Task: estimate the DFT (PBEsol) result for Ca3MoO6 [No. 148].
Answer: lowest q = 0 optical phonon frequency ν_opt (minus sign if imaginary) 110.1 cm-1, mean electronic dielectric constant ε_∞ 4.350, zero-frequency electronic refractive index (directional average) 2.086 and birefringence Δn (n_e − n_o) -0.060

Q: What does r²SCAN shifted to the HSE06 gap give for Gd3BiRu4O14 [No. 166]?
A: The refractive index extrapolated to infinite wavelength is 2.92, the electronic dielectric constant is 8.54, the real part of the complex refractive index at 589 nm is 2.41, the optical anisotropy Δn in the long-wavelength limit is 0.317, the Δn(589 nm) is 0.247 and the direct absorption edge (α = 1 μm⁻¹) is 1.62 eV.

Task: estimate the DFT (PBEsol) result for La2Ag3Ga5 [P-4m2].
Answer: atomic volume 20.1 A^3/atom

Task: estimate the r²SCAN+rVV10 result for SbTeI [P3m1] (orbitals: I Sb Te).
Answer: E_exf 17.0 meV/Å², I s-orbital character of the VBM in the freestanding monolayer 0.00 %, I p-orbital character of the VBM in the freestanding monolayer 33 %, Sb s-orbital character of the VBM in the freestanding monolayer 16 %, Sb p-orbital character of the VBM in the freestanding monolayer 4 % and Te s-orbital character of the VBM in the freestanding monolayer 0.00 %

Q: What does r²SCAN+rVV10 give for V2O5 (vanadium(V) oxide) [No. 63]?
A: The m_h* along c is 3.1 m_e, the m_h* along a is 4.7 m_e and the hole mass along the b-axis is 28 m_e.

Task: estimate the DFT (r2SCAN) result for YSc2Cu [No. 63].
Answer: net magnetization 0.00 μ_B/atom

Q: What does PET-MAD-S 1.6 (machine-learned potential) give for MgCdHgSe3 [No. 44]?
A: The lowest q = 0 optical phonon frequency ν_opt (minus sign if imaginary) is 28.59 cm-1, the orientation-averaged phonon thermal conductivity at 300 K is 1.278 W m⁻¹ K⁻¹ and the κ_l,avg (300 K, no isotope scattering) is 1.300 W m⁻¹ K⁻¹.

Q: What does DFT (r2SCAN) give for a (10-11)-oriented surface of C14 YMg2 [No. 194] (top layer half a plane of Mg, then 2 Mg)?
A: The Mg surface-atom displacement along the outward normal, referenced to the slab center is -0.30 Å.

Q: What does DFT (r2SCAN) give for the (010) surface of Dy3Fe2Si3 [Cmcm]?
A: The r²SCAN adsorption energy of H is -0.43 eV, the r²SCAN adsorption energy of N is -1.44 eV and the hydrogen adsorption energy minus nitrogen adsorption energy with the r2SCAN meta-GGA functional is 1.01 eV.

Q: What does DFT (r2SCAN) give for FePt12Al3 [P4/mmm]?
A: The maximum local spin magnetic moment μ_spin within a sphere is 3.62 μB.

Task: estimate the r²SCAN with HSE06 band edges result for Ag vacancy in Ag2Ga2SeS3 [C2].
Answer: trap level E_t − E_v (-/0) 0.08 eV and trap depth E_c − E_t (-/0) 1.95 eV

Task: estimate the r²SCAN+rVV10 result for NaInSi2O6 pyroxene.
Answer: net magnetization 0.00 μ_B/atom

Q: What does DFT (r2SCAN) give for MgScTa2N4 [No. 10]?
A: The number of electrons in occupied 3d states per Sc atom is 1.6, the Sc 3d-band center vs. E_F (occupied states) is -4.49 eV, the number of electrons in occupied 5d states per Ta atom is 3.1, the Ta 5d-band center vs. E_F (occupied states) is -4.73 eV, the number of electrons in occupied 2p states per N atom is 4.3 and the N 2p-band center vs. E_F (occupied states) is -5.41 eV.

Task: estimate the Stillinger-Weber (force field) result for CdHg2ZnTe4 [No. 115].
Answer: bulk modulus K 45 GPa

Task: estimate the DFT (r2SCAN) result for Mg4TiTa3N8 [R-3m].
Answer: shear modulus 167 GPa, Young's modulus E 402 GPa, Poisson's ratio 0.21, crystallographic density D_x 8.11 g/cm3, bulk modulus 229 GPa and universal anisotropy index A^U 0.17

Q: What does r²SCAN+U give for Pb2Cu(AsO4)2 [No. 12]?
A: The number of electrons in occupied 4s states per As atom is 0.5, the As 4s-band center vs. VBM (occupied states) is -8.55 eV, the number of electrons in occupied 4p states per As atom is 1.2, the As 4p-band center vs. VBM (occupied states) is -4.82 eV, the number of electrons in occupied 2p states per O atom is 5.0 and the O 2p-band center vs. VBM (occupied states) is -2.64 eV.

Q: What does GW (G0W0 from r²SCAN) give for Li2BaMg(PO4)2 [No. 147]?
A: The computed minimum direct band gap is 9.45 eV, the quasiparticle residue at the top of the valence band is 0.81, the quasiparticle weight at the conduction band minimum is 0.87, the computed electronic band gap E_g with SOC included is 9.36 eV and the computed minimum vertical band gap in the presence of SOC is 9.43 eV.

Task: estimate the r²SCAN+rVV10 with HSE06 band edges result for a S vacancy in Si2SeS3 [No. 8] (site 2a at 0.89 0 0.1).
Answer: PL FWHM (300 K, hole capture, initial charge -1) 0.44 eV

Q: What does hybrid DFT (HSE06) give for Na2Cr2SnSe6 [No. 12]?
A: The computed minimum direct band gap is 1.88 eV and the computed electronic band gap E_g with SOC included is 1.55 eV.

Q: What does r²SCAN with hybrid band edges give for Si0.7Ca0.3O1.7/GaAs (remark: a learned potential made the glass; this method failed its lab check)?
A: The electron barrier height is 2.799 eV and the hole barrier height is 4.192 eV.

Task: estimate the DFT (r2SCAN) result for TiFeIr4Zn2 [No. 123].
Answer: average partial charge on titanium by Bader partitioning 1.63 e, average partial charge on iron by Bader partitioning 0.87 e, average partial charge on iridium by Bader partitioning -0.90 e and average partial charge on zinc by Bader partitioning 0.55 e

Task: estimate the DFT (r2SCAN) result for NaAlTa(PO4)3 [No. 161].
Answer: atomic volume 12.6 A^3/atom

Task: estimate the DFT (r2SCAN) result for nickeline (nickel arsenide) [No. 194].
Answer: principal EFG component V_zz at the Ni site -2.07 ×10²¹ V/m², Ni-site field-gradient asymmetry parameter 0.00, magnitude of e²qQ/h at the Ni site 8.12 MHz, highest zero-field quadrupole resonance frequency of the Ni nuclei 4.06 MHz, principal EFG component V_zz at the As site 4.49 ×10²¹ V/m² and As-site field-gradient asymmetry parameter 0.00

Q: What does DFT (r2SCAN) give for Zr10Si3Sb3 [No. 189]?
A: The principal EFG component V_zz at the Si site is 2.63 ×10²¹ V/m², the Si-site field-gradient asymmetry parameter is 0.87, the principal EFG component V_zz at the Sb site is 10.5 ×10²¹ V/m², the Sb-site field-gradient asymmetry parameter is 0.97, the magnitude of e²qQ/h at the Sb site is 138 MHz and the highest zero-field quadrupole resonance frequency of the Sb nuclei is 36.6 MHz.